DFT results

Q: What does a dielectric-dependent hybrid + SOC give for LaGaO3/AgSbO3 grown on AgSbO3(001) (remark: this method failed a lab check: barrier for electrons)?
A: The conduction-band edge of AgSbO3 above that of LaGaO3 is -3.990 eV.

Q: What does HSE06 + SOC give for In0.875Al0.125As0.875P0.125/GaAs0.1875Sb0.8125 on InP(001)?
A: The conduction-band edge of GaAs0.1875Sb0.8125 above that of In0.875Al0.125As0.875P0.125 is 0.609 eV, the valence-band edge of In0.875Al0.125As0.875P0.125 above that of GaAs0.1875Sb0.8125 is -0.695 eV, the calculated Eg(In0.875Al0.125As0.875P0.125) is 0.717 eV and the calculated Eg(GaAs0.1875Sb0.8125) is 0.630 eV.